{"compound": "Ba2AgRuO6", "space_group": "C2/m", "method": "r2SCAN", "cell volume V [Å³]": 575.2, "number of atoms in the cell": 40}
{"compound": "Ca3Cu4", "space_group": "Immm", "method": "r2SCAN", "cell volume V (14 atoms) [Å³]": 305.3}
{"compound": "MnFeOS", "space_group": "Pm", "method": "PBE", "volume of the unit cell (4 atoms) [Å³]": 57.11}
{"compound": "AuPS4", "space_group": "P-1", "method": "r²SCAN+rVV10", "volume of the unit cell (12 atoms) [Å³]": 306.4, "volume per atom [Å³]": 25.53}
{"compound": "neodymium monosulfide", "space_group": "Fm-3m", "method": "r2SCAN", "unit cell volume [Å³]": 190.5, "number of formula units Z": 4}
{"compound": "Zn2TiO4", "space_group": "I-42d", "method": "r2SCAN", "unit-cell volume (28 atoms) [Å³]": 350.6, "volume per atom [Å³]": 12.52}
{"compound": "Ag6Pb3ZnFe2S12", "space_group": "I-4", "method": "r2SCAN", "volume of the conventional unit cell (48 atoms) [Å³]": 1146, "volume per atom [Å³]": 23.88}
{"compound": "LaY4Cu", "space_group": "P4/mmm", "method": "HSEsol+SOC", "volume of the unit cell [Å³]": 175.8, "number of atoms in the cell": 6}
{"compound": "FeNi2Ag", "space_group": "R-3m", "method": "HSE06", "unit-cell volume (hexagonal axes, Z = 3) [Å³]": 162.6, "volume per atom [Å³]": 13.55}
{"compound": "TaNbS4", "space_group": "P-6m2", "method": "r²SCAN+rVV10", "unit-cell volume [Å³]": 116.9, "number of formula units Z": 1, "volume per atom [Å³]": 19.48}
{"compound": "gamma′-trinickel aluminide", "space_group": "Pm-3m", "method": "PBE", "volume of the conventional unit cell [Å³]": 45.36, "number of atoms in the cell": 4, "volume per atom [Å³]": 11.34}
{"compound": "Ti2Nb", "space_group": "I4/mmm", "method": "PBEsol", "cell volume [Å³]": 100.3, "number of formula units Z": 2}